r2SCAN+rVV10 run on hafnium beryllium boride HfBeB in #187 finished: total magnetic moment per formula unit = 0.00 Bohr magnetons
r²SCAN run on Y3Ni2B6 in Immm finished: total moment μ_tot = 0.00 μB per formula unit
r2SCAN+U run on copper(II) selenite in #61 finished: magnetic moment = 0.00 μB per formula unit
r²SCAN run on BeSiP2 in Pna21 finished: total magnetic moment = 0.00 μB/formula unit
r2SCAN+rVV10 run on FeB-type LaCu finished: total moment μ_tot = 0.00 μB per formula unit
r2SCAN+rVV10 run on yttrium disilicide in #131 finished: net moment per formula unit = 0.00 μB
r²SCAN run on LiCrTi2N4 in Imma finished: total spin moment = 0.00 μB/formula unit
r2SCAN+rVV10 run on Ba₂PCl in #166 finished: total spin moment per formula unit = 0.00 μB